DFT results

Within r2SCAN+U, Mn2O4Sn (space group No. 74) is found to have a rigidity modulus of 52.2 GPa, a Young modulus of 140 GPa, a Poisson coefficient of 0.34, a mass density of 5.51 g/cm^3, a bulk modulus under hydrostatic loading of 143 GPa and a universal anisotropy index (5G_V/GR + KV/KR − 6) of 0.69.

Within r2SCAN, ordered Sc2Te0.25Se0.75 (space group No. 38) is found to have a mean separation ⟨d⟩ between selenium and its 9 closest neighbors of 2.875 Å.

Within PBEsol, Mg2MnSe3 (space group No. 44) (pressurized to 1 GPa) (remark: doubtful) is found to have a harmonic average of the effective mass of holes over crystal directions of 0.442 m_0.

Within r2SCAN, Cu2InTh (space group No. 194) is found to have a Vzz(Th) of 8.69 ×10²¹ V/m², a Th-site field-gradient asymmetry parameter of 0.00, a magnitude of the Th quadrupole coupling constant of 654 MHz, a highest ν_NQR(Th) of 196 MHz, a Vzz(Cu) of -1.28 ×10²¹ V/m² and a Cu-site field-gradient asymmetry parameter of 0.00.

Within r2SCAN+rVV10, the R-3m Bi2Te2S(0001)/R-3m Bi2Se3(0001) interface is found to have an ideal work of separation (W_sep) of 0.30 J/m^2 and a minimum atom–atom distance between film and substrate of 3.77 Å.

A neutral indium interstitial (In_i) in In2RhS4 (space group No. 74) (simulation box of 28 atoms) was studied in r2SCAN, where its maximum atomic displacement in the host lattice equals 2.024 Å.

As2BaCdO7 (space group No. 2) was studied in r2SCAN, where its averaged Ba self-IFC equals 93 N/m, its averaged Cd self-IFC equals 131 N/m, its averaged As self-IFC equals 770 N/m and its averaged O self-IFC equals 254 N/m.

AsB4N2P (space group No. 156) was studied in PET-OMat-S (machine-learned potential) (remark: without LO-TO splitting), where its ω_max(Γ) equals 930 cm⁻¹.

Within r2SCAN, O7Ta2Zr (space group No. 5) is found to have a formation energy from the elements of -3.27 eV atom⁻¹.

LaMg2Cu2Sn2 (space group R-3m) was studied in r2SCAN, where its free-carrier plasma energy without interband screening equals 3.63 eV, its lowest bare plasma energy over all polarisations equals 3.16 eV, its first (lowest) plasmon energy equals 13.02 eV, its solar energy absorption of an opaque layer equals 50 %, its luminous transmittance T_lum for a 10 nm thin film equals 26 % and its spectral width of the hyperbolic regime equals 0.00 eV.

Within r2SCAN shifted to the HSE06 gap+SOC, BiCl6Cu2Tl (space group No. 148) is found to have a long-wavelength refractive index of 2.11, an electronic contribution to the dielectric constant of 4.44, a refractive index at 589 nm of 2.33, an optical birefringence (λ → ∞) of 0.209, a 589 nm birefringence of 0.329 and a direct optical absorption onset E_onset at 1 μm⁻¹ of 2.54 eV.

Within r2SCAN+U+rVV10, Li4VI6F (space group Cm) is found to have a net spin moment of 0.00 μB per atom.

Sn3Hf on amorphous ZrO2 was studied in r2SCAN with HSE06 band edges (remark: a learned potential made the glass; doubtful), where its φBp equals 3.962 eV.

Within r2SCAN+rVV10, the Pn-3m SiC2N4(100)/I4/mmm Ba2SnO4(001) interface is found to have a minimum atom–atom distance between film and substrate of 1.31 Å.

Within r2SCAN+rVV10, Fm-3m Pt(111) on R-3c InBO3(10-14) is found to have a minimum atom–atom distance between film and substrate of 2.10 Å and an interface dipole Δ of 0.0163 eV.

BaIn2GaGe (space group Imm2) was studied in r2SCAN, where its per-atom electron population of the occupied Ge(4p) states equals 3.0 and its DOS-weighted average of E − EF over occupied Ge 4p states equals -3.15 eV.

CuMgNiY (space group No. 216) was studied in r2SCAN, where its Y 4d contribution to N(EF) in states per eV per Y atom equals 1.03, its Ni 3d contribution to N(EF) in states per eV per Ni atom equals 0.53 and its Cu 3d contribution to N(EF) in states per eV per Cu atom equals 0.088.

Co on Ga's site in AgCd2GaSe4 (space group I-42m) (in the growth that favours it most) was studied in r2SCAN+rVV10 with HSE06 band edges, where its ΔEf(q = +2) with the Fermi energy at the VBM equals 1.21 eV, its ΔEf(q = 0) with the Fermi energy at the VBM equals 0.90 eV and its ΔEf(q = -1) with the Fermi energy at the VBM equals 1.49 eV.

Within r2SCAN, BiWO2 (space group P2/c) is found to have a mass density of 11.00 g/cm^3 and a total DOS at the Fermi energy of 0.50 per eV per atom.

Substitutional tin on the bismuth site (Sn_Bi) in Bi2O3 (space group No. 14) (4e site (0.21, 0.59, 0.07)) was studied in r2SCAN with HSE06 band edges, where its zero-phonon line energy E_ZPL for capture of an electron by the defect with charge 0 equals 1.91 eV, its reorganisation energy λ for electron capture by a centre of charge 0 equals 0.99 eV, its average phonon energy for electron capture in charge state 0 equals 43 meV, its HR factor S, lower limit (e⁻ capture, charge state 0) equals 22.8, its classical ΔEb for nonradiative electron capture at charge 0 equals 0.22 eV and its peak photon energy emitted if electron capture by the 0 charge state is radiative equals 0.93 eV.

Within r2SCAN, Sc2AgAu3 (space group P4mm) is found to have an absorptive part ε2 of the interband dielectric function averaged from 800 to 2500 nm of 11.

Within HSE06+SOC, holes in Sr(OH)2·H2O (space group No. 26) is found to have a S (900 K, doping 1e+18 cm⁻³) of 828 uV/K, a S (900 K, doping 1e+19 cm⁻³) of 630 uV/K, a S (900 K, doping 1e+20 cm⁻³) of 432 uV/K and a S (900 K, doping 1e+21 cm⁻³) of 237 uV/K.

Al14Ca13 (space group No. 12) was studied in r2SCAN+rVV10, where its net spin moment equals 0.00 μB per atom.

Within r2SCAN+rVV10 with HSE06 band edges, P4/nmm PrSF(001) deposited on P6_3/mmc WS2(0001) (remark: 4f levels left out) is found to have a valence band offset Ev(PrSF) − Ev(WS2) of -1.58 eV and a conduction band offset Ec(PrSF) − Ec(WS2) of -1.00 eV.